Within r²SCAN, harmonic, orthorhombic ScNiSi2 (space group Cmcm) (element: Ni) is found to have a square root of the one-axis MSD of nickel atoms at 298 K calculated with the r²SCAN functional of 0.072 Å.